DFT results

r2SCAN gives Fr2PdPtO4 [Amm2] a cell volume (Z = 2) of 410.7 Å³.

PBEsol gives tetragonal SnZn$_{2}$O$_{3}$ [I4/mmm] a cell volume of 146.3 Å³ and a number of formula units Z of 2.

r2SCAN+rVV10 gives monoclinic CrTe$_{2}$I [C2/m] a cell volume (Z = 4) of 500.5 Å³.

r2SCAN predicts that orthorhombic SrSeO$_{4}$ (strontium selenate) [Cmcm] has a unit-cell volume of 379.8 Å³ and a number of formula units Z of 4.

Stillinger-Weber (force field) gives trigonal ordered ZnSe$_{0.5}$Te$_{0.5}$ [P3m1] a unit cell volume of 306.7 Å³ and a number of atoms in the cell of 12.

r2SCAN gives orthorhombic Cs$_{3}$BaEu$_{4}$Mo$_{8}$O$_{32}$ [F222] a cell volume V (192 atoms) of 3087 Å³.

rev-vdW-DF2 predicts that monoclinic InSb$_{3}$Te$_{6}$ [Cm] has a unit cell volume (20 atoms) of 645.9 Å³.

r2SCAN predicts that BaTi(PO4)2 [C2/m] has a cell volume (24 atoms) of 333.1 Å³ and a volume per atom of 13.88 Å³.

r2SCAN predicts that tetragonal TbAuSb$_{2}$ [P4/nmm] has a unit cell volume (8 atoms) of 193.9 Å³ and a volume per atom of 24.24 Å³.

PBE+D3(BJ) gives Ga4Te2SeS [P3m1] a unit cell volume of 423.6 Å³, a number of formula units Z of 2 and a volume per atom of 26.48 Å³.

PBEsol predicts that trigonal CV$_{2}$ [P$\bar{3}$m1] has a cell volume V (3 atoms) of 31.76 Å³.

EAM (force field) gives tetragonal Co$_{5}$PtNi$_{2}$ [I4/mmm] a cell volume V of 181.5 Å³ and a number of formula units Z of 2.

r2SCAN gives monoclinic YTa(PO$_{4}$)$_{2}$(SeO$_{4}$) [Cc] a volume of the unit cell of 1083 Å³, a number of formula units Z of 4 and a volume per atom of 15.92 Å³.

r2SCAN gives rhombohedral BiGaF$_{6}$ [R$\bar{3}$] a conventional cell volume (hexagonal axes, Z = 3) of 348.7 Å³.

mBEEF gives rhombohedral Ti$_{4}$Nb$_{3}$ [R$\bar{3}$m] a cell volume (hexagonal axes) of 359.5 Å³ and a number of atoms in the cell of 21.

PBE0 gives orthorhombic NaBaP$_{3}$O$_{9}$ [P2$_{1}$2$_{1}$2$_{1}$] a volume of the unit cell of 807.0 Å³ and a number of formula units Z of 4.

LDA predicts that cubic Au$_{3}$Sn [Pm$\bar{3}$m] has a unit cell volume (4 atoms) of 72.71 Å³ and a volume per atom of 18.18 Å³.

PBE gives rhombohedral CuInSSe [R3m] a volume of the conventional unit cell (hexagonal axes) of 282.0 Å³, a number of formula units Z of 3 and a volume per atom of 23.50 Å³.

PET-MAD-S 1.6 (machine-learned potential) predicts that monoclinic ZrTiSi$_{4}$ [P2$_{1}$/m] has a volume of the unit cell of 185.2 Å³, a number of formula units Z of 2 and a volume per atom of 15.43 Å³.

r2SCAN+rVV10 gives hexagonal InMo$_{3}$Te$_{3}$ [P6$_{3}$/m] a unit cell volume of 354.8 Å³, a number of atoms in the cell of 14 and a volume per atom of 25.34 Å³.

PBEsol gives LiNdMg4Pt3 [Amm2] a cell volume V of 338.9 Å³ and a number of atoms in the cell of 18.

rev-vdW-DF2 gives tetragonal InScPCl [P4mm] a unit-cell volume (Z = 1) of 105.8 Å³ and a volume per atom of 26.46 Å³.

PBE gives monoclinic Hf$_{2}$PtNiSi$_{4}$ [Pm] a unit cell volume of 128.8 Å³ and a number of atoms in the cell of 8.

r2SCAN+rVV10 predicts that tetragonal MgIn$_{2}$Cl$_{4}$ [I4/mmm] has a volume of the unit cell (14 atoms) of 377.6 Å³.